Simulation summary

MnLa2Ge4 (Amm2) by r2SCAN -> magnetization M 0.0 μB/atom
Zn5Nb (Cmmm) by r2SCAN -> ε_2^inter(3 eV) 17, ε_2^inter(5 eV) 14
NbTaMoC3 (P4mm) by AM05 -> calculated VBM–CBM gap 0.0 eV
Fe3GeTe2 (iron germanium telluride) (P63/mmc) by r2SCAN -> modulus of rigidity (G) 17 GPa, tensile modulus 44 GPa
Sr2Au2Sn (Immm) by r2SCAN -> average Bader volume of Sr 19.9 Å^3, average Bader volume of Au 31.1 Å^3, average Bader volume of Sn 35.3 Å^3
MgLa2O2Se2 (P-4m2) by r2SCAN (remark: signs depend on the cell's orientation) -> piezoelectric modulus e15 0.30 C/m², piezoelectric modulus e31 0.14 C/m²
LuY3O6 (C2), interstitial H by DD-RSH-CAM -> ε(+1/-1) − E_v 4.52 eV, E_c − ε(+1/-1) 2.51 eV
C17H13CuN3O6 (C2) by r2SCAN+rVV10 -> splitting between the top valence band and the next same-spin band 0.09 eV, ΔE to VB top of opposite spin 0.08 eV
IrGaCa2O6 (P21/c) by r2SCAN -> rms displacement u_rms of Ir along [100] at T = 298 K 0.051 Å, rms vibrational amplitude of Ir in the b direction at 298 K 0.050 Å, u_rms of Ir along c at 298 K 0.049 Å, rms displacement u_rms of O along [100] at T = 298 K 0.078 Å, rms vibrational amplitude of O in the b direction at 298 K 0.079 Å, u_rms of O along c at 298 K 0.078 Å
NaLi3Te2 (P-4m2) by PET-MAD-S 1.6+D3(BJ) (machine-learned potential) -> min. optical phonon freq. at Γ (imag. as negative) 68.75 cm⁻¹, average lattice thermal conductivity at 300 K 3.088 W m⁻¹ K⁻¹, 300 K lattice thermal conductivity (LTC) transverse to the c axis 3.266 W m⁻¹ K⁻¹, lattice thermal conductivity in the c direction at 300 K 2.732 W m⁻¹ K⁻¹, mean phonon thermal conductivity κ_ph at 300 K, excluding phonon-isotope scattering 3.154 W m⁻¹ K⁻¹
monoclinic digallium trisulfide (Cc), Si at the Ga position (Si_Ga), 4a site at (0.16, 0.4, 0.49) by r2SCAN with HSE06 band edges (remark: further charges may be stable) -> ε(+1/-1) − E_v 2.33 eV, E_c − ε(+1/-1) 0.61 eV
VMoWS4 (Cm) by PBEsol (remark: not the ground state) -> atomic volume 15 Å^3/atom
ordered Mg0.5Zn0.5SiP2 (I-4) by r2SCAN -> dimensionless Fröhlich coupling strength for electrons 0.220, electron-polaron binding energy E_b 12 meV, m*_pol (electron) 0.36 mₑ, hole–LO-phonon Fröhlich coupling α_h 0.247, binding energy of the hole polaron 13 meV, m_pol (holes) 0.41 mₑ
HfMoN (P4/nmm) by PBEsol+DMFT at 600 K -> magnetic-ion character at the poorer band edge in DMFT, set to 0 if gapless or if a wide band determines the gap 0.00 %
In4PdIrSc2 (Amm2) by r2SCAN -> calculated band gap with SOC 0.00 eV
aphthitalite (K1.5Na0.5SO4) by r2SCAN -> average Bader volume of K 18.6 Å^3, average Bader volume of Na 8.1 Å^3, average Bader volume of S 3.5 Å^3, average Bader volume of O 16.4 Å^3
SnZr2O5 (Cmcm) by r2SCAN+rVV10 -> density 5.17 g/cm³, decomposition energy (negative if stable) 249 meV atom⁻¹, crystal binding energy relative to isolated atoms 6.68 eV/atom
LaIrGa6 (P4/mmm) by r2SCAN -> ΔH_f -0.6 eV/atom
BiGeSbO6 (P312) by r2SCAN -> first moment of the normalized bismuth partial phonon density of states 91 cm⁻¹, first moment of the normalized germanium partial phonon density of states 276 cm⁻¹, first moment of the normalized antimony partial phonon density of states 242 cm⁻¹, first moment of the normalized oxygen partial phonon density of states 457 cm⁻¹
Cu3NiO6 (P2/m) by r2SCAN -> modulus of rigidity (G) 58 GPa, tensile modulus 159 GPa
BiSbO3 (Pnnm) by r2SCAN+rVV10 shifted to the HSE06 gap -> index of refraction along a at a wavelength of 589 nm 2.28, index of refraction for b-polarized light (589 nm) 2.29, refractive index for 589 nm light polarised parallel to the c-axis 2.47
half-Heusler TiNiGe (F-43m) by SevenNet-l3i5 (machine-learned potential) -> Voigt–Reuss–Hill shear modulus 53.28 GPa, Hill-averaged Young's modulus 144.8 GPa, elastic constant C11 246.3 GPa, elastic constant C12 132.6 GPa, elastic constant C44 51.04 GPa, ν_H 0.358
GeSiS3 (P21/c), gap: HSE06, wavelength: 193, period: 100, width: 30, height: 300 by Meep, on r2SCAN with the gap of HSE06 -> wire-grid transmittance T at λ = 193 nm 7 %
MgKSb (P4/nmm) by HSE06 with spin–orbit coupling -> Seebeck coefficient along a at zero doping and T = 900 K -387 μV/K, Seebeck coefficient S_c of the undoped material at 900 K -1039 μV/K
Al23Ni6Yb4 (C2/m) by r2SCAN -> hyperbolic bandwidth 0.00 eV, average interband ε₂ between 800 and 2500 nm 46
NiBa2Si3 (Fmmm) by r2SCAN -> Re(ε) at 633 nm 3.7, Im(ε) at 633 nm 7.4
ReVSn2S8 (Imm2) by rVV10 (remark: without LO-TO splitting) -> highest Γ-point phonon frequency 387 cm⁻¹
amorphous Si0.8Ga0.2O1.9 on 4H-SiC by r2SCAN with hybrid band edges (remark: a learned potential made the glass; this method failed a lab check: barrier for electrons) -> conduction-edge offset (Si0.8Ga0.2O1.9 minus 4H-SiC) 2.032 eV
UNiBa2O6(210) surface (Fm-3m) by r2SCAN+U -> specific surface energy 1.0 J/m²
C26H24N6O8 (P-1) by r2SCAN+rVV10 -> energy above the convex hull 292 meV atom⁻¹, crystal binding energy relative to isolated atoms 5.01 eV/atom, density 1.64 g/cm³
ZnBeGe2As4 (I-42m), free holes by HSE06 with spin–orbit coupling -> (PF/τ)_max (300 K, abs(S) ≥ 100 μV/K) 6.0 ×10¹⁰ W/(m K² s), (PF/τ)_max (600 K, abs(S) ≥ 100 μV/K) 27 ×10¹⁰ W/(m K² s)
Ga3O3N (Pm) by r2SCAN -> calculated minimum vertical gap between the valence and conduction bands 1.63 eV